DFT results

formula  symmetry  method  remark  result
γ-InSe  R3m  PET-OMAD-S+D3(BJ) (machine-learned potential)  -  unit-cell volume (hexagonal axes) 327.7 Å³; number of atoms in the cell 12; volume per atom 27.31 Å³
triclinic In2 O3 W1  P-1  DFT (r2SCAN)  -  volume of the conventional unit cell 587.2 Å³; number of formula units Z 6
ε-Ti2N  -  PET-MAD-S 1.6 (machine-learned potential)  -  volume of the unit cell (6 atoms) 73.75 Å³; volume per atom 12.29 Å³
orthorhombic Co6 Ta1 V1  Pmm2  DFT (r2SCAN)  doubtful  unit cell volume 93.35 Å³; number of atoms in the cell 8
cubic Cs2 H6 In1 Na1  Fm-3m  PET-MAD-S 1.6+D3(BJ) (machine-learned potential)  -  unit cell volume 680.1 Å³; number of formula units Z 4
tetragonal Ba1 In4 La5  P4/mmm  DFT (r2SCAN)  -  conventional cell volume 349.1 Å³; number of atoms in the cell 10
Ta2NbB4  Immm  PET-OMat-S (machine-learned potential)  -  conventional cell volume (Z = 2) 146.8 Å³
rhombohedral Al1 As3 Bi1 In3  R3m  MS0  -  cell volume (hexagonal axes) 702.9 Å³; number of formula units Z 3
Co3Al3Si  R-3m  HISS  -  cell volume V (hexagonal axes) 255.1 Å³; number of formula units Z 3
orthorhombic Mg1 S2 Zn1  Pna21  DFT (PBE)  -  cell volume V 346.2 Å³; number of formula units Z 4; volume per atom 21.64 Å³
hcp Cd  P63/mmc  DFT (PBEsol)  -  cell volume (2 atoms) 42.02 Å³
tetragonal Co1 Pd8  I4/mmm  DFT (PBEsol)  -  cell volume 255.8 Å³; number of formula units Z 2
rhombohedral Al2 Co4 Cr1 Mn1  R-3m  PET-OMat-S (machine-learned potential)  -  unit-cell volume (hexagonal axes) 278.1 Å³; number of atoms in the cell 24
CuPt-ordered Ga2PAs  -  DFT (PBE)  -  volume of the unit cell (hexagonal axes) 266.9 Å³; number of formula units Z 3; volume per atom 22.24 Å³
orthorhombic Hf1 Mo1 Si2 Zr1  Cmmm  DFT (PBEsol)  -  cell volume V (Z = 4) 330.6 Å³
Cs3AcU2S9  P-3m1  r2SCAN+rVV10  -  cell volume V (15 atoms) 457.2 Å³
Y2Sc2AlInN6  C2  DFT (PBE)  -  volume of the conventional unit cell 299.3 Å³; number of formula units Z 2
tetragonal Ag1 Cu1 In4  P4/mmm  DFT (PBEsol)  -  volume of the unit cell 131.7 Å³; number of formula units Z 1; volume per atom 21.95 Å³
monoclinic Mg2 S1 Te3 Zn2  Cm  vdW-DF3-opt2  -  cell volume 453.0 Å³; number of atoms in the cell 16
tetragonal Ge3 V5  I4/mcm  optB88-vdW  -  volume of the conventional unit cell (32 atoms) 441.9 Å³
tetragonal Al4 Au1 Cu1  I422  DFT (PBEsol)  -  unit cell volume (Z = 2) 190.5 Å³; volume per atom 15.87 Å³
tetragonal Cr1 Rh5 Zn4  P4/mmm  DFT (r2SCAN)  -  unit-cell volume (10 atoms) 133.5 Å³
trigonal Cd1 Hg1 Se1 Te1  P3m1  DFT (r2SCAN)  -  volume of the unit cell (4 atoms) 128.8 Å³
tetragonal Be1 Cu2 Si1 Te4  I-4  r2SCAN+rVV10  -  cell volume 395.0 Å³; number of formula units Z 2